| Formula | Symmetry | Functional | Result |
|---|---|---|---|
| MnTiS4 (manganese titanium sulfide) | P2/m, No. 10 | r2SCAN+rVV10 | manganese electric field gradient (V_zz) -1.69 ×10²¹ V/m²; EFG asymmetry (Mn) 0.72; absolute value of the nuclear quadrupole coupling constant of manganese 13.5 MHz; highest nuclear quadrupole resonance frequency of manganese 3.74 MHz; titanium electric field gradient (V_zz) -1.50 ×10²¹ V/m²; EFG asymmetry (Ti) 0.03 |
| SrPdAgAs2 (strontium palladium silver arsenide) | P4/nmm, No. 129 | r2SCAN | strontium electric field gradient (V_zz) 1.70 ×10²¹ V/m²; EFG asymmetry (Sr) 0.00; absolute value of the nuclear quadrupole coupling constant of strontium 12.5 MHz; highest nuclear quadrupole resonance frequency of strontium 2.08 MHz; silver electric field gradient (V_zz) -0.36 ×10²¹ V/m²; EFG asymmetry (Ag) 0.00 |
| Rb2IrCl2F4 | C2/m, No. 12 | r2SCAN | rubidium electric field gradient (V_zz) -3.64 ×10²¹ V/m²; EFG asymmetry (Rb) 0.46; absolute value of the nuclear quadrupole coupling constant of rubidium 11.7 MHz; highest nuclear quadrupole resonance frequency of rubidium 6.08 MHz; chlorine electric field gradient (V_zz) 21.4 ×10²¹ V/m²; EFG asymmetry (Cl) 0.04 |
| TbRu2P2 (terbium ruthenium phosphide) | I4/mmm, No. 139 | r2SCAN | ruthenium electric field gradient (V_zz) 0.43 ×10²¹ V/m²; EFG asymmetry (Ru) 0.00; absolute value of the nuclear quadrupole coupling constant of ruthenium 4.73 MHz; highest nuclear quadrupole resonance frequency of ruthenium 1.42 MHz; phosphorus electric field gradient (V_zz) 4.10 ×10²¹ V/m²; EFG asymmetry (P) 0.00 |
| AuSnAs2 (gold tin arsenide) | C2/m, No. 12 | r2SCAN | tin electric field gradient (V_zz) 12.7 ×10²¹ V/m²; EFG asymmetry (Sn) 0.75; arsenic electric field gradient (V_zz) -9.79 ×10²¹ V/m²; EFG asymmetry (As) 0.64; absolute value of the nuclear quadrupole coupling constant of arsenic 73.6 MHz; highest nuclear quadrupole resonance frequency of arsenic 39.3 MHz |
| Cs2AcU3O12 (cesium actinium uranium oxide) | R-3m, No. 166 | r2SCAN | cesium electric field gradient (V_zz) 0.86 ×10²¹ V/m²; EFG asymmetry (Cs) 0.00; absolute value of the nuclear quadrupole coupling constant of cesium 0.071 MHz; highest nuclear quadrupole resonance frequency of cesium 0.015 MHz; actinium electric field gradient (V_zz) 46.1 ×10²¹ V/m²; EFG asymmetry (Ac) 0.00 |
| NiRhTeO6 | P42nm, No. 102 | r2SCAN+U | tellurium electric field gradient (V_zz) 3.39 ×10²¹ V/m²; EFG asymmetry (Te) 0.26 |
| CrFeCoGe (chromium iron cobalt germanide) | Imm2, No. 44 | r2SCAN | chromium electric field gradient (V_zz) 0.94 ×10²¹ V/m²; EFG asymmetry (Cr) 0.03; absolute value of the nuclear quadrupole coupling constant of chromium 3.40 MHz; highest nuclear quadrupole resonance frequency of chromium 1.70 MHz; iron electric field gradient (V_zz) -1.07 ×10²¹ V/m²; EFG asymmetry (Fe) 0.69 |
| Sc-Ag-Zn compound Sc11Ag4Zn9 | Cmmm, No. 65 | r2SCAN | silver electric field gradient (V_zz) 4.64 ×10²¹ V/m²; EFG asymmetry (Ag) 0.76 |
| FrNaHgSe2 (francium sodium mercury selenide) | Cmme, No. 67 | r2SCAN+rVV10 | selenium electric field gradient (V_zz) 35.1 ×10²¹ V/m²; EFG asymmetry (Se) 0.02 |
| C10H10Cl2N2S2Zn | C2/c | r2SCAN+rVV10 | chlorine electric field gradient (V_zz) 10.2 ×10²¹ V/m²; EFG asymmetry (Cl) 0.32; absolute value of the nuclear quadrupole coupling constant of chlorine 20.1 MHz; highest nuclear quadrupole resonance frequency of chlorine 10.2 MHz |
| Sr-Zn-Ga-Al compound Sr2Zn4GaAl3 | P-4m2, No. 115 | r2SCAN | strontium electric field gradient (V_zz) 2.29 ×10²¹ V/m²; EFG asymmetry (Sr) 0.30; absolute value of the nuclear quadrupole coupling constant of strontium 16.9 MHz; highest nuclear quadrupole resonance frequency of strontium 2.80 MHz; gallium electric field gradient (V_zz) -3.60 ×10²¹ V/m²; EFG asymmetry (Ga) 0.00 |
| SrRuIrP2 (strontium ruthenium iridium phosphide) | I-4m2, No. 119 | r2SCAN | strontium electric field gradient (V_zz) -3.25 ×10²¹ V/m²; EFG asymmetry (Sr) 0.00; absolute value of the nuclear quadrupole coupling constant of strontium 24.0 MHz; highest nuclear quadrupole resonance frequency of strontium 4.00 MHz; EFG asymmetry (Ru) 0.00 |
| Pd-Pt-Bi compound Pd6PtBi | P4/mmm, No. 123 | r2SCAN | bismuth electric field gradient (V_zz) -1.03 ×10²¹ V/m²; EFG asymmetry (Bi) 0.00; absolute value of the nuclear quadrupole coupling constant of bismuth 10.5 MHz; highest nuclear quadrupole resonance frequency of bismuth 1.75 MHz |
| Hf-Ni-Ga compound Hf2NiGa3 | Cm, No. 8 | r2SCAN | nickel electric field gradient (V_zz) -1.63 ×10²¹ V/m²; EFG asymmetry (Ni) 0.57; absolute value of the nuclear quadrupole coupling constant of nickel 6.38 MHz; highest nuclear quadrupole resonance frequency of nickel 3.35 MHz |
| BaMgGaAl2 | Imm2 | r2SCAN | barium electric field gradient (V_zz) 5.30 ×10²¹ V/m²; EFG asymmetry (Ba) 0.06; absolute value of the nuclear quadrupole coupling constant of barium 30.2 MHz; highest nuclear quadrupole resonance frequency of barium 15.1 MHz; magnesium electric field gradient (V_zz) -1.16 ×10²¹ V/m²; EFG asymmetry (Mg) 0.22 |
| SrRuF5 (strontium ruthenium fluoride) | C2/c, No. 15 | r2SCAN | strontium electric field gradient (V_zz) -2.14 ×10²¹ V/m²; EFG asymmetry (Sr) 0.04; absolute value of the nuclear quadrupole coupling constant of strontium 15.8 MHz; highest nuclear quadrupole resonance frequency of strontium 2.63 MHz; ruthenium electric field gradient (V_zz) -16.6 ×10²¹ V/m²; EFG asymmetry (Ru) 0.68 |
| Ca-Mg-Bi compound Ca2MgBi2 | Cmc21, No. 36 | r2SCAN+rVV10 | magnesium electric field gradient (V_zz) 0.91 ×10²¹ V/m²; EFG asymmetry (Mg) 0.66; absolute value of the nuclear quadrupole coupling constant of magnesium 4.37 MHz; highest nuclear quadrupole resonance frequency of magnesium 1.22 MHz |
| BaMoF7 (barium molybdenum fluoride) | P21/c, No. 14 | r2SCAN+U | barium electric field gradient (V_zz) -9.91 ×10²¹ V/m²; EFG asymmetry (Ba) 0.88; absolute value of the nuclear quadrupole coupling constant of barium 56.5 MHz; highest nuclear quadrupole resonance frequency of barium 31.7 MHz; molybdenum electric field gradient (V_zz) 14.5 ×10²¹ V/m²; EFG asymmetry (Mo) 0.36 |
| HoGa | Cmcm | r2SCAN | gallium electric field gradient (V_zz) 3.33 ×10²¹ V/m²; EFG asymmetry (Ga) 0.97; absolute value of the nuclear quadrupole coupling constant of gallium 13.8 MHz; highest nuclear quadrupole resonance frequency of gallium 7.88 MHz |
| W-Mo-Rh-Pt compound WMoRhPt | Pmmm, No. 47 | r2SCAN | rhodium electric field gradient (V_zz) -3.47 ×10²¹ V/m²; EFG asymmetry (Rh) 0.29 |
| Mn-Pd-Ag compound MnPd2Ag | P4/mmm, No. 123 | r2SCAN | manganese electric field gradient (V_zz) -1.11 ×10²¹ V/m²; EFG asymmetry (Mn) 0.00; absolute value of the nuclear quadrupole coupling constant of manganese 8.89 MHz; highest nuclear quadrupole resonance frequency of manganese 2.67 MHz; palladium electric field gradient (V_zz) -4.66 ×10²¹ V/m²; EFG asymmetry (Pd) 0.55 |
| CoP4O12 | C2/c, No. 15 | r2SCAN+U | cobalt electric field gradient (V_zz) 17.8 ×10²¹ V/m²; EFG asymmetry (Co) 0.22; absolute value of the nuclear quadrupole coupling constant of cobalt 181 MHz; highest nuclear quadrupole resonance frequency of cobalt 38.5 MHz |
| Ac2NTeF | I-4m2, No. 119 | r2SCAN+rVV10 | actinium electric field gradient (V_zz) -31.6 ×10²¹ V/m²; EFG asymmetry (Ac) 0.06; nitrogen electric field gradient (V_zz) 0.039 ×10²¹ V/m²; EFG asymmetry (N) 0.00; absolute value of the nuclear quadrupole coupling constant of nitrogen 0.019 MHz; highest nuclear quadrupole resonance frequency of nitrogen 0.014 MHz |